Computed values

Crystal, Space group, Functional, Magnetic moment [μB per formula unit]
MgTiTa2N4, Pmma, r2SCAN, 0.00
Bi2C3Hf5, "I4/mmm, #139", r2SCAN, 0.00